* K2Y2SeS3 [Cm]: DFT (PBEsol) (remark: doubtful: it relaxed to a cell whose proportions differ from the given one's by over 8%) cell volume V (16 atoms) 419.3 Å³
* Sb4P2TeS3 [Cm]: HSE06+D3 cell volume V 495.7 Å³, number of formula units Z 2
* tetragonal FeSnOS [#129]: DFT (r2SCAN) cell volume V (Z = 2) 139.8 Å³
* tetragonal iodine [#139]: r2SCAN+D3(BJ) cell volume V 77.52 Å³, number of atoms in the cell 2, volume per atom 38.76 Å³
* triclinic CuAl2SeTe3 [#1]: DFT (r2SCAN) cell volume V 197.1 Å³, number of atoms in the cell 7, volume per atom 28.16 Å³
* monoclinic InGa2BPN3 [#8]: PET-OMAD-S (machine-learned potential) cell volume V 199.2 Å³, number of formula units Z 2
* monoclinic Y4SnSbS2 [#10]: DFT (r2SCAN) cell volume V (Z = 1) 204.8 Å³
* tetragonal tantalum phosphide [#109]: DFT (PBE) cell volume V 127.4 Å³, number of formula units Z 4
* tetragonal Zr5Ni3 [#123]: EAM (force field) cell volume V 139.6 Å³, number of formula units Z 1, volume per atom 17.45 Å³
* hexagonal Rb3Rh2H9 [#194]: DFT (r2SCAN) cell volume V 455.8 Å³, number of formula units Z 2
* cubic CaAcIn2 [#225]: DFT (r2SCAN) cell volume V 510.6 Å³, number of atoms in the cell 16, volume per atom 31.91 Å³
* rocksalt vanadium nitride [#225]: r2SCAN-L cell volume V 71.20 Å³, number of atoms in the cell 8
* Co3NiAl4 [Im-3m]: PET-OMat-S (machine-learned potential) cell volume V (Z = 2) 187.6 Å³
* Cs5AuO2Te [P4/mmm]: DFT (PBEsol) cell volume V (Z = 1) 338.9 Å³
* orthorhombic GaAl3Sb4 [#38]: PET-OMat-S (machine-learned potential) cell volume V 483.0 Å³, number of formula units Z 2
* Hg2Cd3Se3Te2 [Cm]: DFT (r2SCAN) cell volume V 631.3 Å³, number of formula units Z 2
* TiTaFe4 [P3m1]: DFT (PBE) cell volume V (Z = 2) 154.0 Å³
* tetragonal SnHg3Se4 [#121]: DFT (r2SCAN) cell volume V (16 atoms) 506.7 Å³, volume per atom 31.67 Å³
* zincblende indium antimonide [#216]: PET-OMat-S+D3(BJ) (machine-learned potential) cell volume V (8 atoms) 281.5 Å³, volume per atom 35.19 Å³
* SnSiO4 [P2]: rigid-ion Morse (force field) cell volume V 288.7 Å³, number of atoms in the cell 18
* tetragonal Tl2CoPdCl6 [#123]: r2SCAN+U+rVV10 cell volume V 233.6 Å³, number of atoms in the cell 10
* monoclinic BaAg2SiSeS3 [#8]: DFT (PBEsol) cell volume V (16 atoms) 366.5 Å³, volume per atom 22.91 Å³
* orthorhombic CsCoPu2S4 [#63]: DFT (r2SCAN) cell volume V (32 atoms) 810.9 Å³, volume per atom 25.34 Å³
* tetragonal MgBe2ZnSe4 [#111]: DFT (r2SCAN) cell volume V 165.4 Å³, number of formula units Z 1